DFT results

CoNi$_2$Al$_3$ in P4/mmm, no. 123
functional: PET-OMAD-S (machine-learned potential)
unit cell volume (Z = 1): 69.47 Å³

YCuOTe in P4/nmm
functional: vdW-DF2
unit cell volume (Z = 2): 164.6 Å³

NbZn$_3$ in P$\bar{6}$m2, no. 187
functional: HSE06
unit cell volume: 63.43 Å³
number of formula units Z: 1

Cr$_3$CuN in Pm$\bar{3}$m, no. 221
functional: PBEsol
unit cell volume: 52.34 Å³
number of formula units Z: 1

B11 TiAu in P4/nmm, no. 129
functional: PET-OMat-S (machine-learned potential)
unit cell volume (4 atoms): 68.53 Å³

Mg5Y in Cmmm
functional: r2SCAN
unit cell volume (12 atoms): 293.4 Å³
volume per atom: 24.45 Å³

Pt$_2$Al$_3$ in P$\bar{3}$m1, no. 164
functional: r2SCAN
unit cell volume: 79.70 Å³
number of atoms in the cell: 5

Rb$_2$TaNbN$_4$ in I$\bar{4}$, no. 82
functional: r2SCAN+rVV10
unit cell volume (16 atoms): 308.5 Å³
volume per atom: 19.28 Å³

ZnCdSeTe in P3m1, no. 156
functional: PET-OMat-S (machine-learned potential)
unit cell volume: 118.9 Å³
number of atoms in the cell: 4

BaZnAlSi$_2$ in I$\bar{4}$m2, no. 119
functional: r2SCAN+SOC
unit cell volume: 209.3 Å³
number of atoms in the cell: 10

VSeCl in C2/m, no. 12
functional: r2SCAN+rVV10
unit cell volume: 257.9 Å³
number of atoms in the cell: 12

Rh$_3$Cu$_3$Al$_2$ in R$\bar{3}$m, no. 166
functional: MACE-MPA-0 (machine-learned potential)
unit cell volume (hexagonal axes, Z = 3): 326.7 Å³

Ba$_2$CuZn in R3m, no. 160
functional: LDA
unit cell volume (hexagonal axes): 402.7 Å³
number of atoms in the cell: 12

Hf$_4$B$_2$O in R$\bar{3}$m, no. 166
functional: r2SCAN
unit cell volume (hexagonal axes): 296.3 Å³
number of formula units Z: 3

Ag$_2$Br$_6$Cl in C2/c, no. 15
functional: r2SCAN+rVV10
unit cell volume: 1047 Å³
number of formula units Z: 4
volume per atom: 29.08 Å³

PbHfF8 in Cmmm
functional: r2SCAN+rVV10
unit cell volume: 269.4 Å³
number of atoms in the cell: 20
volume per atom: 13.47 Å³

LaIr$_3$Si$_2$ in P6/mmm, no. 191
functional: PBE
unit cell volume: 102.2 Å³
number of formula units Z: 1
volume per atom: 17.04 Å³

Ni$_4$RhPd$_4$ in I4/mmm, no. 139
functional: r2SCAN
unit cell volume (Z = 2): 235.4 Å³

Sm2(CN2)3 in C2/m
functional: r2SCAN+rVV10
unit cell volume: 294.8 Å³
number of atoms in the cell: 22

MgBe$_2$N$_2$ in P$\bar{3}$m1, no. 164
functional: MACE-MPA-0 (machine-learned potential)
unit cell volume (Z = 1): 38.08 Å³
volume per atom: 7.616 Å³

HfGeSi4N8 in R3m
functional: LDA
unit cell volume (hexagonal axes, 42 atoms): 389.5 Å³

ZrGeO$_4$ (zirconium germanate) in Pmc2$_1$, no. 26
functional: rigid-ion Morse (force field)
remark: doubtful: it relaxed to a cell whose proportions differ from the given one's by over 8%
unit cell volume: 137.7 Å³
number of formula units Z: 2

In2GaN3 in Cm
functional: SevenNet-l3i5+D3(BJ) (machine-learned potential)
unit cell volume: 343.0 Å³
number of formula units Z: 4

Hf2SnSiO8 in I-4m2
functional: MACE-MPA-0 (machine-learned potential)
unit cell volume: 294.6 Å³
number of atoms in the cell: 24